Calculated properties

[optB88-vdW] InGaP2 (space group P4/mmm): volume of the conventional unit cell = 80.78 Å³, number of formula units Z = 1
[DFT (PBEsol)] Ga2RhZn3 (space group Immm): volume of the conventional unit cell = 188.1 Å³, number of formula units Z = 2
[PET-OMAD-S (machine-learned potential)] V5Nb3 (space group P4/mmm): volume of the conventional unit cell = 117.5 Å³, number of atoms in the cell = 8
[SG4] CoGe2 (space group Fm-3m): volume of the conventional unit cell (Z = 4) = 173.7 Å³
[r2SCAN meta-GGA] K2Ga3 (space group I4/mmm): volume of the conventional unit cell = 546.2 Å³, number of formula units Z = 4, volume per atom = 27.31 Å³
[DFT (PBEsol)] Nb2TaV3C6 (space group P-6): volume of the conventional unit cell (12 atoms) = 132.5 Å³
[r2SCAN meta-GGA] BiAgF4 (space group R-3m): volume of the conventional unit cell (hexagonal axes) = 279.9 Å³, number of formula units Z = 3, volume per atom = 15.55 Å³
[PET-OMat-S (machine-learned potential)] AgInZrSe3 (space group P21/m): volume of the conventional unit cell = 312.8 Å³, number of atoms in the cell = 12